Simulation summary

compound; space group; case; method; remark; result
Au3 Bi1 Ga2; Pmmn, No. 59; -; r²SCAN; -; bulk modulus 84 GPa
KBe2(BO3)F2; R-3c; at 300 K; r²SCAN; -; "median speed (heat carriers) 3.6 km/s; median lifetime (heat carriers) 1.1 ps"
Li1 O3 Ta1; P2₁3, No. 198; holes in the valence band; HSE06 + spin-orbit coupling; -; "Seebeck coefficient at 600 K (doping 1e+18 per cm³) 855 μV/K; Seebeck coefficient at 600 K (doping 1e+19 per cm³) 657 μV/K; Seebeck coefficient at 600 K (doping 1e+20 per cm³) 459 μV/K; Seebeck coefficient at 600 K (doping 1e+21 per cm³) 260 μV/K"
CuAl₀.₇₃₃Rh₀.₂₆₇O₂; R3̄m, No. 166; disordered solid solution; HSE06; -; calculated band gap 3.14 eV
Ag6 Se1 Te2; C2/m, No. 12; holes in the valence band; r2SCAN + spin-orbit coupling; The undoped crystal's own electrons and holes change the coefficient by 10 μV/K or more up to 10¹⁹ per cm³ at 300 K, up to 10²⁰ at 600 K and up to 10²⁰ at 900 K, and the second set's often at heavier doping and lower temperature too. Those values, of which some even have their sign reversed, hang on the gap, and on giving electrons and holes the same relaxation time. r2SCAN usually makes a gap too narrow. HSE06 gives these bands a gap of 0.07 eV; "highest power factor over relaxation time (300 K) 6.1 ×10¹⁰ W/(m K² s); highest power factor over relaxation time (600 K) 20 ×10¹⁰ W/(m K² s); highest power factor over relaxation time (900 K) 41 ×10¹⁰ W/(m K² s)"
Ga2 In1 N3; Cmc2₁, No. 36; -; r2SCAN+rVV10; -; volume 12.5 Å³/atom
Ca5 Ga1 Mg4; P4/mmm, No. 123; -; r²SCAN; -; "unscreened plasma energy of free electrons 4.95 eV; least unscreened plasma energy over polarisations 4.55 eV; lowest plasmon 10.12 eV; plasmonic quality −ε1/ε2 at 633 nm 0.83; sunlight absorbed by an opaque piece 31 %; daylight through a 10 nm film 42 %"
Bi3 La2 Sn1 Zn1; P4̄m2, No. 115; -; GGA-PBEsol; -; magnetic moment 0.00 μB/atom
ordered MgSe₀.₅S₀.₅; R3̄m, No. 166; electron transport; HSE06 + spin-orbit coupling; -; "highest power factor over relaxation time (300 K) 7.2 ×10¹⁰ W/(m K² s); highest power factor over relaxation time (600 K) 20 ×10¹⁰ W/(m K² s); highest power factor over relaxation time (900 K) 36 ×10¹⁰ W/(m K² s)"
CaMgRh2Ge2; P-3m1; -; r²SCAN; -; volume 18.2 Å³/atom
Cr1 Na1 S4 Ti1; Cm, No. 8; pressurized to 2.5 GPa; HLE17; -; largest spin moment on one atom 3.250 μB
Mg2MnMoO6; P1; -; r2SCAN+U; without LO-TO splitting; highest zone-center phonon 727 cm-1